1. amorphous O0.5714In0.1429Ga0.1429Zn0.1429, Sb substituting for In, mean over sites, Fermi level at the valence band's top, against rhombohedral Sb and tetragonal In: r²SCAN (remark: the same calculation in HSE06 failed its lab check; a learned potential made the glass) formation energy E^f[X^q] at q = +2 -1.42 eV, formation energy E^f[X^q] at q = +1 0.26 eV, formation energy E^f[X^q] at q = 0 1.24 eV
2. tetragonal ordered Cd0.5Zn0.5Se (space group P-4m2, no. 115): r2SCAN + spin-orbit coupling Sa (undoped, 900 K) -510 μV K⁻¹, Sc (undoped, 900 K) -522 μV K⁻¹
3. orthorhombic Mo4W3Al (space group Pmmm, no. 47): GGA-PBEsol volume per atom 15.4 A^3/atom
4. NiRh4Zn (space group C2/m): r²SCAN density of states at the Fermi energy 1.29 per eV per atom
5. triclinic CaLa2CoO6 (space group P-1, no. 2): r2SCAN+U me* (DOS) 8.6 m_e, conduction band effective density of states Nc at room temperature 6.4e+20 cm⁻³, energy separation to the next conduction band of the same spin 0.89 eV, separation between the spin-up and spin-down conduction band minima 0.19 eV, effective mass of a hole (m*h) 3.2 m_e, density-of-states mass md* for holes 4.0 m_e
6. hexagonal La2Mg6Si3 (space group P-62m, no. 189): r²SCAN reflectivity (450 nm) 53 %, reflectivity (550 nm) 59 %, reflectivity (633 nm) 60 %, reflectivity (650 nm) 60 %
7. LiCe2ScS5 (space group Cmc21): r²SCAN effective density of states in the valence band at room temperature 6.2e+20 cm⁻³, energy separation to the next valence band of the same spin 0.00 eV, separation of the valence-band edges of the two spin channels 0.99 eV
8. hexagonal TiCu2Ga (space group P63/mmc, no. 194): GGA-PBEsol volume per atom 13.6 A^3/atom
9. Cmc21 K2Se3(010) on I4/mmm BaO2(001): r2SCAN+rVV10 W_sep 0.458 J m⁻², minimum atom–atom distance between film and substrate 2.52 Å, interface dipole potential step ΔV -0.626 eV
10. monoclinic CuAsO4 (space group C2/c, no. 15), neutral copper on the arsenic site (CuAs), 36-atom host supercell: HSE mean radial displacement of the defect's first coordination shell (positive outward) 0.139 Å, largest displacement magnitude among host-lattice atoms 0.182 Å
11. monoclinic Ta2CoAgCu4 (space group P21/m, no. 11), superlattice period 2 + 2: r²SCAN calculated band gap 0.00 eV
12. La3BO3N2 (space group Pnma), interstitial H: r2SCAN with HSE06 band edges (+1/-1) transition level above the valence band 1.98 eV, (+1/-1) transition level below the conduction band 0.17 eV
13. tetragonal KRh2As2 (space group I4/mmm, no. 139): r2SCAN+rVV10, from the Fermi surface average plasma frequency ωp 3.45 eV
14. triclinic MgV4O4(PO4)4 (space group P-1, no. 2): r2SCAN+U average atomic basin volume of magnesium from Bader analysis 4.5 Å^3, average atomic basin volume of vanadium from Bader analysis 6.6 Å^3, average atomic basin volume of phosphorus from Bader analysis 2.7 Å^3, average atomic basin volume of oxygen from Bader analysis 14.2 Å^3
15. monoclinic CoF3 (cobalt trifluoride) (space group C2, no. 5): r2SCAN+U second-order elastic constant C46 -7.7 GPa
16. Rb3TaS4 (space group Pnma): r2SCAN and r2SCAN+rVV10 total (electronic + ionic) dielectric constant 7.1
17. rhombohedral Sr2Au15Sn2 (space group R-3m, no. 166): r²SCAN calculated band gap 0.00 eV
18. hexagonal RbVI3 (space group P63/mmc, no. 194): r²SCAN (remark: not the ground state) formation energy -1.34 eV per atom
19. CsTbZnSe3 (space group Cmcm), F on Se's site, site 8f at 0 0.38 0.56: r2SCAN+rVV10 with HSE06 band edges zero-phonon energy for hole capture at a centre of charge -1 1.92 eV, lattice relaxation energy for hole capture by the -1 charge state 0.84 eV, mean phonon energy Eph for capture of a hole by the -1 charge state 21 meV, lower-bound Huang-Rhys factor for capture of a hole by the defect with charge -1 40.5, classical hole capture barrier (q = -1) 0.35 eV, photoluminescence peak energy for radiative recombination of a valence-band hole with the defect in charge state -1 1.08 eV
20. cubic MgRhIn2 (space group Fm-3m, no. 225), (311) slab: r²SCAN workfunction 4.01 eV
21. AgRuCl4 (space group P-1): r2SCAN+rVV10 me* at 15° from a 2.1 m_e, electron effective mass at 15° from the c axis 3.8 m_e, effective mass of electrons (9° from the normal to the a–c plane) 21 m_e
22. TaRh6In5 (space group Cmmm): r²SCAN lightness (L*) 77, a* coordinate in CIELAB color space -2, yellowness (b*) 0.00, CIELAB chroma 2
23. rhombohedral HgIn4P4S (space group R3m, no. 160), nickel atom occupying an indium lattice site (NiIn), 3a site (0, 0, 0.4), most favorable growth conditions for the defect: r2SCAN+rVV10 with HSE06 band edges formation energy (charge +1, Fermi level at VBM) 2.21 eV, formation energy (charge 0, Fermi level at VBM) 2.39 eV, formation energy (charge -1, Fermi level at VBM) 2.96 eV, formation energy (charge -2, Fermi level at VBM) 4.23 eV, formation energy (charge -3, Fermi level at VBM) 6.12 eV
24. triclinic C10H10O4 (space group P-1, no. 2): r2SCAN+rVV10 effective mass of holes at 7° to the a-axis 3.6 m_e, hole effective mass mh* at 3° from [001] 14 m_e
25. monoclinic CsTlSe (space group C2/m, no. 12): rMS-RPBEl volume per atom 45.9 A^3/atom
26. hexagonal Sc3NiRh2Ga3 (space group P-62m, no. 189): r²SCAN volume per atom 16.2 A^3/atom
27. Pt(100)/CeO2(111) interface: r2SCAN+rVV10 minimum atom–atom distance between film and substrate 2.08 Å, interface dipole potential step ΔV 1.30 eV
28. MgCd2ZnTe4 (space group R3m): LDA calculated band gap 0.86 eV
29. rhombohedral La3As2 (space group R-3m, no. 166): r2SCAN+rVV10 arsenic 4p band centre (filled states only, Fermi level at zero) -2.37 eV
30. rhombohedral MgCoTi(AsO4)3 (space group R3c, no. 161): r2SCAN+U (remark: without scattering by spins) BTE-calculated LTC along the a axis at room temperature using r2SCAN+U 2.35 W m-1 K-1, r2SCAN+U phonon thermal conductivity in the b direction at room temperature from the Boltzmann transport equation 2.35 W m-1 K-1, c-axis lattice thermal conductivity at room temperature from the Boltzmann transport equation with r2SCAN+U 2.47 W m-1 K-1, phonon thermal conductivity κph in the direction where it is highest, from the Boltzmann equation with r2SCAN+U at room temperature 2.47 W m-1 K-1, average lattice thermal conductivity of the isotopically pure crystal at room temperature (BTE, r2SCAN+U) 2.39 W m-1 K-1
31. orthorhombic Cr2B (dichromium boride) (space group Fddd, no. 70), (112) slab: r²SCAN surface energy per unit area 3.26 J m⁻²
32. monoclinic Cu2InSeS2 (space group Cc, no. 9): r²SCAN worst-axis resistivity scaling figure of merit ρ0 × λ 34.9 ×10⁻¹⁶ Ω m²